Q: What does PET-OMat-S (machine-learned potential) give for AlInN2 (Cm)?
A: The unit-cell volume (16 atoms) is 210.2 Å³ and the volume per atom is 13.14 Å³.

Task: estimate the SevenNet-l3i5 (machine-learned potential) result for Ba2ScN4 (I4/mmm).
Answer: unit-cell volume 269.1 Å³ and number of formula units Z 2

Task: estimate the SCAN result for CsCdAuS2 (Cmme).
Answer: unit-cell volume 569.6 Å³, number of formula units Z 4 and volume per atom 28.48 Å³

Task: estimate the PBE result for Pt2GeSi (Pmma).
Answer: unit-cell volume 124.6 Å³ and number of formula units Z 2

Q: What does r²SCAN give for wurtzite GaAs (P63mc)?
A: The unit-cell volume (4 atoms) is 91.57 Å³ and the volume per atom is 22.89 Å³.

Task: estimate the PBE+D3(BJ) result for MoReS2Te2 (P-6m2).
Answer: unit-cell volume 118.2 Å³, number of atoms in the cell 6 and volume per atom 19.69 Å³

Task: estimate the r²SCAN result for Ti4Co2CuIn4 (P2/m).
Answer: unit-cell volume 188.0 Å³ and number of atoms in the cell 11

Task: estimate the MACE-MPA-0 (machine-learned potential) result for Si5Se6 (C2/m).
Answer: unit-cell volume (22 atoms) 471.8 Å³

Task: estimate the PBEsol result for MgCdPt2O6 (R3).
Answer: unit-cell volume (hexagonal axes) 332.5 Å³ and number of formula units Z 3

Task: estimate the rSCAN result for VMo3 (Fm-3m).
Answer: unit-cell volume (16 atoms) 239.7 Å³

Task: estimate the PET-OMAD-S (machine-learned potential) result for WTiSn2Te8 (C2/m).
Answer: unit-cell volume 728.6 Å³ and number of atoms in the cell 24

Task: estimate the PET-OMat-S (machine-learned potential) result for Sc2Ni4SiGeC2 (Amm2).
Answer: unit-cell volume 253.0 Å³ and number of formula units Z 2

Task: estimate the PBEsol result for Be5Sc (P6/mmm).
Answer: unit-cell volume 61.50 Å³ and number of formula units Z 1

Q: What does PBEsol give for Sc2Ga2SnO8 (C2/m)?
A: The unit-cell volume (Z = 2) is 303.3 Å³ and the volume per atom is 11.66 Å³.

Task: estimate the r2SCAN+rVV10 result for Nb2OCl7 (Fmm2).
Answer: unit-cell volume (Z = 8) 2352 Å³ and volume per atom 29.40 Å³

Task: estimate the HSE06 result for Sr2La4Al5OsO18 (P-3).
Answer: unit-cell volume (30 atoms) 331.2 Å³